ordered GeSe$_{0.75}$S$_{0.25}$ (#31) was studied in r2SCAN + SOC (remark: The undoped crystal's own electrons and holes change the coefficient by 10 μV/K or more up to 10¹⁸ per cm³ at 900 K, and the second set's often at heavier doping and lower temperature too. Those values hang on the gap, and on giving electrons and holes the same relaxation time. r2SCAN usually makes a gap too narrow. HSE06 gives these bands a gap of 1.11 eV), where its σ$_{a}$/τ (undoped, 600 K) equals 0.0024 ×10¹⁸ per Ω m s, its σ$_{a}$/τ (undoped, 900 K) equals 0.099 ×10¹⁸ per Ω m s, its intrinsic electrical conductivity in the b direction divided by the relaxation time at 600 K equals 0.0014 ×10¹⁸ per Ω m s, its intrinsic electrical conductivity in the b direction divided by the relaxation time at 900 K equals 0.055 ×10¹⁸ per Ω m s, its intrinsic electrical conductivity in the c direction divided by the relaxation time at 600 K equals 0.00090 ×10¹⁸ per Ω m s and its intrinsic electrical conductivity in the c direction divided by the relaxation time at 900 K equals 0.035 ×10¹⁸ per Ω m s.